| Compound | Symmetry | Functional | Result |
|---|---|---|---|
| Mn5Co3 | Cmmm | r²SCAN | unit cell volume 195.8 Å³; number of atoms in the cell 16 |
| AsI3 | C2/c | r²SCAN+D4 | unit cell volume (Z = 8) 1278 Å³ |